Computed values

Mg2S3Zn (space group #9) by r2SCAN+rVV10, Reuss's bound at 300 K → Reuss bulk modulus at 300 K by r2SCAN with dispersion forces 65.2 GPa